DFT results

At the r²SCAN level, CsLa4Ta5W3O28 in P1 shows a unit-cell volume (Z = 1) of 728.6 Å³.
At the r²SCAN+U+rVV10 level, vanadium oxide (V$_{3}$O$_{7}$) in No. 11 shows a unit-cell volume (20 atoms) of 273.2 Å³.